tetragonal Mn2B (space group I4/mcm) by PET-OMATPES (a learned potential that was trained on r²SCAN), at its own relaxed structure and not DFT's -> unit-cell volume 109.2 Å³, number of formula units Z 4
NaCr2AmO8 (space group I-4m2) by r2SCAN meta-GGA -> unit cell volume (Z = 2) 330.2 Å³
GdAgOSe (space group P4/nmm) by SevenNet-l3i5 (machine-learned potential) -> unit cell volume (Z = 2) 151.7 Å³
AlAs by DFT-LDA -> unit-cell volume (8 atoms) 178.6 Å³
Mn2WB (space group Cmcm) by r²SCAN+rVV10 -> volume of the unit cell (16 atoms) 171.8 Å³, volume per atom 10.74 Å³
Ni5Co2Fe5 (space group C2/m) by DFT (PBEsol) -> cell volume (Z = 2) 258.2 Å³, volume per atom 10.76 Å³
Ni2CoAlC (space group P4/mmm) by PET-OMat-S (machine-learned potential) -> volume of the unit cell (5 atoms) 52.94 Å³, volume per atom 10.59 Å³
cubic ZnS by revPBE+D3(BJ) -> unit cell volume (8 atoms) 153.5 Å³
Cs3WO3F3 (space group R3) by BLYP -> unit cell volume (hexagonal axes, Z = 3) 711.9 Å³
SnSc6GeTe4 (space group C2/m) by DFT (PBEsol) -> volume of the unit cell 572.8 Å³, number of formula units Z 2, volume per atom 23.87 Å³
Fe6La12Ge (space group Im-3) by r2SCAN meta-GGA -> conventional cell volume 1072 Å³, number of atoms in the cell 38
Pd2YGe2 (space group P4/nmm) by HSE06 hybrid DFT -> unit cell volume 183.0 Å³, number of atoms in the cell 10, volume per atom 18.30 Å³
MgAg2SnTe4 (space group I-4) by DFT (PBEsol) -> cell volume 522.0 Å³, number of formula units Z 2
half-Heusler PtTiGe (space group F-43m) by optB86b-vdW -> cell volume 212.3 Å³, number of atoms in the cell 12
Co3Ni11Na3O28 (space group P1) by r²SCAN+rVV10 -> cell volume V 511.6 Å³, number of formula units Z 1
CrP2 (space group C2/m) by DFT (PBEsol) -> unit cell volume (12 atoms) 147.0 Å³, volume per atom 12.25 Å³